Q: What does r²SCAN give for cubic ordered Ba0.5Sr0.5Sn2 (space group F-43m, cubic)?
A: The CIELAB lightness L* is 85, the a* value is 1, the CIE 1976 b* coordinate is 12 and the chroma (C*_ab) is 12.

Task: estimate the r²SCAN shifted to the HSE06 gap result for Rb2BeSiO4 (space group Fddd).
Answer: refractive index n (λ → ∞) 1.56, high-frequency dielectric constant ε_∞ 2.45, refractive index at 589 nm 1.58, optical birefringence (λ → ∞) 0.019, Δn(589 nm) 0.020 and reciprocal dispersive power 72

Task: estimate the LDA result for the (001) surface of TiCoP (space group Pnma) (13.5 Å film).
Answer: work function 3.81 eV

Q: What does r²SCAN+SOC give for C17H15N3O3 (space group Cc)?
A: The spin-splitting energy ΔE (VB) is 0.00 meV and the magnitude of the conduction-band spin splitting is 0.00 meV.

Task: estimate the r²SCAN+SOC result for HgCd2Te2Se (space group Cmc21) (remark: The undoped crystal's own electrons and holes change the coefficient by 10 μV/K or more up to 10¹⁸ per cm³ at 600 K and up to 10¹⁹ at 900 K, and the second set's often at heavier doping and lower temperature too. Those values, of which some even have their sign reversed, hang on the gap, and on giving electrons and holes the same relaxation time. r2SCAN usually makes a gap too narrow. HSE06 gives these bands a gap of 0.78 eV).
Answer: intrinsic electron or hole concentration at 300 K 5e+14 cm⁻³, intrinsic electron or hole concentration at 600 K 1.2e+17 cm⁻³ and intrinsic electron or hole concentration at 900 K 9.6e+17 cm⁻³

Q: What does LDA give for AsS2 (space group P63/mmc)?
A: The density of states within about 0.2 eV of the Fermi energy is 0.570 states/eV per atom.

Q: What does PBEsol give for cubic TaRuPt4 (space group F-43m, cubic)?
A: The enthalpy of formation is 0.01 eV atom⁻¹.

Task: estimate the r²SCAN result for Sr2RhAuIn4 (space group Amm2).
Answer: closest Rh–In contact distance 2.76 Å, closest Au–In contact distance 2.85 Å, closest Sr–Rh contact distance 3.06 Å and closest Sr–Au contact distance 3.15 Å

Task: estimate the r²SCAN result for orthorhombic YScGe2 (space group Pmc21, orthorhombic).
Answer: CIELAB lightness L* 73, a* value -3, CIE 1976 b* coordinate -1 and chroma (C*_ab) 3

Q: What does r²SCAN give for a disordered solid solution of CaZn3.7Ni1.3 (space group P6/mmm, hexagonal)?
A: The energy of mixing is -45.8 meV atom⁻¹, the interaction parameter of mixing Ω_mix is -0.286 eV per shared site, the net spin magnetization is 0.00 Bohr magnetons per atom, the ρ is 6.22 g/cm³ and the departure of the cell volume from Vegard's law (positive if larger) is -0.5 %.

Task: estimate the r²SCAN result for tetragonal Pr2Pd2Pb (space group P4/mbm, tetragonal).
Answer: modulus of rigidity 28.9 GPa, Young's modulus (Y) 77.3 GPa, Poisson's ratio ν 0.34, ρ 9.45 g/cm³, bulk modulus of elasticity 80.4 GPa and universal anisotropic index 0.19

Task: estimate the PBEsol result for NaCrSe2 (space group P-3m1) (at 4.5 GPa).
Answer: volumetric strain -6.968 %

Q: What does PBEsol give for monoclinic ordered Ba0.5Sr0.5ScTe3 (space group Cm, monoclinic)?
A: The volume is 35.6 A^3/atom.

Q: What does HSE06 give for monoclinic YBr4 (space group C2/m, monoclinic)?
A: The theoretical band-gap energy is 3.34 eV.

Task: estimate the PBE0 result for a pair made of O-site N and a F interstitial in monoclinic InGaZnO4 (indium gallium zinc oxide) (space group P2/m, monoclinic) (atomically ordered alloy) (remark: N_O–F_i(0) can rearrange into a lower defect; the host may rearrange around N_O–F_i(0); N_O–F_i can rearrange into a lower defect).
Answer: acceptor level (-1/0) above E_v 2.65 eV

Q: What does HSEsol give for tetragonal Ti2MoAu (space group P4/mmm, tetragonal)?
A: The volume is 15.8 A^3/atom.

Task: estimate the PBEsol+U result for orthorhombic Fr2CuAgO4 (space group Amm2, orthorhombic) (remark: doubtful).
Answer: hole conductivity effective mass (directional harmonic mean) 2.800 m_0

Q: What does r²SCAN give for the (11-20) rhombohedral ordered Cd0.5Zn0.5Te0.5S0.5 surface (space group R3m, rhombohedral)?
A: The E_surf is 0.35 J/m².

Task: estimate the PBEsol result for a neutral Sb vacancy in CaPt7Sb2P2 (space group I4/mmm) (24-atom cell) (remark: doubtful: the average over energy may be far from the value at the Fermi level itself, and can even change the other way).
Answer: density of states within about 0.4 eV of the Fermi energy 0.366 states/eV per atom

Task: estimate the r²SCAN result for orthorhombic YCu2ZnGa (space group Imm2, orthorhombic).
Answer: V_zz at the Ga nucleus -1.30 ×10²¹ V/m², quadrupole asymmetry parameter for gallium 0.22, size of the Ga NMR quadrupolar coupling C_Q 5.36 MHz and maximum gallium nuclear quadrupole resonance (NQR) frequency 2.70 MHz

Task: estimate the r²SCAN result for CaLa2Sn (space group P4/mmm).
Answer: theoretical electronic band gap E_g with SOC included 0.00 eV

Q: What does r²SCAN give for rhombohedral Be2CO4 (space group R-3, rhombohedral)?
A: The energy gain upon hole self-trapping is 0.96 eV and the position of the hole polaron level relative to the valence band edge is 2.52 eV.

Q: What does HSE06 give for tetragonal TiIr5P (space group P4/mmm, tetragonal) (same cell size and shape as TiPt5P) (remark: without LO-TO splitting)?
A: The highest phonon wavenumber at q = 0 (without LO–TO splitting) is 318 cm^-1.

Q: What does r²SCAN give for orthorhombic Ti3CrAl2 (space group Cmmm, orthorhombic)?
A: The imaginary part of the dielectric constant due to interband transitions at 0.5 eV is 39, the imaginary part of the dielectric constant due to interband transitions at 0.75 eV is 36, the imaginary part of the dielectric constant due to interband transitions at 1 eV is 33, the imaginary part of the dielectric constant due to interband transitions at 1.25 eV is 30, the imaginary part of the dielectric constant due to interband transitions at 1.5 eV is 33 and the imaginary part of the dielectric constant due to interband transitions at 2 eV is 32.